First-principles data

Within DFT (PBEsol), Ti2ZrC3 [I4/mmm] (on the lattice of Ti2VC3) (remark: doubtful) is found to have a Drude ħω_p (ab-plane component) of 3.256 eV.
SbOF3 [#136] was studied in r2SCAN+D4, where its density ρ equals 4.85 g/cm^3 and its decomposition energy (negative if stable) equals 46 meV atom⁻¹.
PtCuAl3 [P3m1] was studied in DFT (PBEsol), where its out-of-plane (c-axis) ρλ product equals 19.39 10⁻¹⁶ Ω m².
Li6Hf2O7 [C2/c] was studied in DFT (PBE), where its average electron effective mass equals 0.83 m₀.